Calculated properties

formula, space group, case, theory, result
Fe2Si, P-3m1, -, "PBEsol+DMFT at 600 K with a fixed double counting, paramagnetic", paramagnetic DMFT band gap 0.0 eV; largest single-axis instantaneous local moment from dynamical mean-field theory 2.58 μB; maximum persistent local magnetic moment along one axis in the paramagnetic state (DMFT) 2.31 μB
LiV2Mo4N8, No. 55, "double counting: following, bands: r2scan, kelvin: 600", "r2SCAN+DMFT at 600 K, paramagnetic", paramagnetic DMFT band gap 0.0 eV; largest single-axis instantaneous local moment from dynamical mean-field theory 1.82 μB
C15 HfCo2, -, -, "r2SCAN+DMFT at 600 K with a fixed double counting, paramagnetic", paramagnetic DMFT band gap 0.0 eV; DMFT mass renormalization 1.35; largest single-axis instantaneous local moment from dynamical mean-field theory 1.44 μB; maximum persistent local magnetic moment along one axis in the paramagnetic state (DMFT) 0.22 μB
Fe2Pd3CuAl6, No. 123, "double counting: fixed, bands: pbesol, kelvin: 600", "PBEsol+DMFT at 600 K with a fixed double counting, paramagnetic", paramagnetic DMFT band gap 0.0 eV; DMFT mass renormalization 2.20; DMFT Sommerfeld coefficient per mole of formula units 38.0 mJ/(mol K²); maximum persistent local magnetic moment along one axis in the paramagnetic state (DMFT) 0.93 μB; largest single-axis instantaneous local moment from dynamical mean-field theory 1.83 μB